First-principles data

- orthorhombic InS: DFT (PBE) (remark: doubtful: it relaxed to a cell whose proportions differ from the given one's by over 8%) cell volume V (Z = 4) 205.7 Å³
- Au$_3$CuIn$_4$Zr$_4$ [P$\bar{4}$3m]: DFT (PBEsol) volume of the unit cell (12 atoms) 256.5 Å³
- N$_5$Ta$_4$ [I4/m]: DFT (PBE) unit cell volume (Z = 2) 204.0 Å³
- calcite-type CMgO$_3$: DFT-LDA unit cell volume (hexagonal axes) 267.8 Å³, number of formula units Z 6
- 1T-HfSe$_2$: PBE+D3(BJ) cell volume (Z = 1) 72.60 Å³
- CuS$_2$V [P31m]: r2SCAN meta-GGA cell volume 195.7 Å³, number of formula units Z 3
- La3Tl3Se2STe3 [Cm]: optB88-vdW cell volume 830.5 Å³, number of atoms in the cell 24
- AuZr6N4 [#139]: r2SCAN meta-GGA unit-cell volume 319.7 Å³, number of atoms in the cell 22
- BiCrS2Br2 [Pmm2]: rev-vdW-DF2 volume of the unit cell 160.3 Å³, number of atoms in the cell 6
- AsAtS [P2$_1$/m]: DFT (PBEsol) unit-cell volume (Z = 2) 179.4 Å³
- MgHgZn2Se4 [P3m1]: DFT (PBEsol) cell volume 198.7 Å³, number of atoms in the cell 8, volume per atom 24.83 Å³
- CoTa [P4/mmm]: HSE12s (remark: doubtful: a missing or small moment may come from starting with too little spin, or none) cell volume V 27.69 Å³, number of atoms in the cell 2, volume per atom 13.85 Å³